DFT results

Compound & Symmetry & Method & Remark & Net magnetic moment per formula unit [μB] \\
\hline
Li2CoAlO4 & C2/m & r²SCAN+U & - & 0.00 \\
Ba2FeNbO6 & P4/mmm & PBEsol+U & not the ground state & 4.97 \\
tolbachite (CuCl2) & C2/m & revPBE & in its own antiferromagnetic order & 0.00 \\
ScCuGe & P-62m & DFT-r2SCAN & - & 0.00 \\
Mn11In4Sn & P2/m & DFT-PBE & another spin order may be lower & 2.70 \\
LiCu2PSe4 & I-4 & DFT-r2SCAN & - & 0.00 \\
AgTaS3 & P-1 & DFT-r2SCAN & - & 0.00 \\
HfZn3 & Pm-3m & DFT-r2SCAN & - & 0.00 \\